First-principles data

We ran HSE on a (110)-oriented surface of MnPtCuAl [F-43m] (film 8.5 angstroms in thickness) and found that its calculated band gap is 0.00 eV.
We ran HSE on Hf4NbMoC6 [C2/m] and found that its calculated band gap is 0.00 eV.
We ran GGA-PBEsol on MgAg2SiS4 [I-42m] and found that its calculated band gap is 1.45 eV.
When Li4RhAgSn2 [P-4m2] is calculated with HSE, the calculated band gap is 0.00 eV.
When Bi2S2Se [R3m] is calculated with HSE06+D3(BJ), the calculated band gap is 0.88 eV.
When Ti6IrAs2 [P-62m] is calculated with r²SCAN, the calculated band gap is 0.00 eV.
We ran evGW0 on YIn3N4 [Cm] and found that its calculated band gap is 1.32 eV.
When Sr3Sc4O9 [R32] is calculated with an optimally tuned hybrid with spin-orbit coupling, the calculated band gap is 5.87 eV.
When cubic antiperovskite Rb3OBr is calculated with HSE06@PBE, the calculated band gap is 1.84 eV.
When Hf3Pt2SSe9 [P3m1] (-1% uniaxial strain along [1-100]) is calculated with HSE, the calculated band gap is 0.73 eV.
When V3As2Se3 [Cm] is calculated with r2SCAN+rVV10, the calculated band gap is 0.00 eV.
When Rb2ThCl6 [P21/c] is calculated with r2SCAN+rVV10, the calculated band gap is 5.36 eV.
When TlAgTeBr6 [P312] is calculated with HSE, the calculated band gap is 2.34 eV.
When AgIr(SO4)2 [C2/m] is calculated with r2SCANh, the calculated band gap is 3.24 eV.
We ran r2SCAN+rVV10 on Cs4U3NpS12 [Im-3m] and found that its calculated band gap is 0.65 eV.
We ran HSE on olivine-type lithium tetraiodozincate and found that its calculated band gap is 4.30 eV.